With r²SCAN with HSE06 band edges, we obtain for a potassium-site vacancy (V_K) in KTP-type potassium germanyl phosphate (position 4a, x/a = 0.11, y/b = 0.19, z/c = 0) (remark: further charges may be stable) a number of unpaired electrons per defect of charge 0 of 1 and a number of unpaired electrons per defect of charge -1 of 0.00.
With r²SCAN with HSE06 band edges, we obtain for an arsenic-site vacancy (V_As) in Ti2Ir2BiAs in Pm, No. 6 (site 1b, x/a = 0.62, y/b = 0.5, z/c = 0.39) (remark: further charges may be stable) a number of unpaired electrons per defect of charge +1 of 0.00, a number of unpaired electrons per defect of charge 0 of 1 and a number of unpaired electrons per defect of charge -1 of 2.
Calculations on interstitial tungsten (W_i) in low-temperature La2WO6 with r²SCAN with HSE06 band edges (remark: further charges may be stable) yield a number of unpaired electrons per defect of charge -1 of 1.
Calculations on Ag on In's site in AgIn(SO4)2 in C2/m with r²SCAN with HSE06 band edges (remark: further charges may be stable) yield a number of unpaired electrons per defect of charge -1 of 1 and a number of unpaired electrons per defect of charge -2 of 0.00.
With r²SCAN with HSE06 band edges, we obtain for interstitial V in tetragonal LaVO4 in I41/amd a number of unpaired electrons per defect of charge +5 of 0.00, a number of unpaired electrons per defect of charge +4 of 1, a number of unpaired electrons per defect of charge +2 of 3, a number of unpaired electrons per defect of charge +1 of 0.00 and a number of unpaired electrons per defect of charge 0 of 1.
Calculations on interstitial oxygen (O_i) in okayamalite (Ca2SiB2O7) with r²SCAN with HSE06 band edges yield a number of unpaired electrons per defect of charge +2 of 0.00, a number of unpaired electrons per defect of charge +1 of 1, a number of unpaired electrons per defect of charge 0 of 0.00, a number of unpaired electrons per defect of charge -1 of 1 and a number of unpaired electrons per defect of charge -2 of 0.00.
Calculations on oxygen replacing phosphorus (O_P) in MgBeSi2P4 in I-4, No. 82 with r²SCAN with HSE06 band edges yield a number of unpaired electrons per defect of charge +1 of 0.00, a number of unpaired electrons per defect of charge 0 of 1 and a number of unpaired electrons per defect of charge -1 of 0.00.
With r²SCAN with HSE06 band edges, we obtain for lanthanum replacing barium (La_Ba) in BaGa2Ge2O8 in P21/c, No. 14 (remark: further charges may be stable) a number of unpaired electrons per defect of charge +1 of 0.00 and a number of unpaired electrons per defect of charge 0 of 1.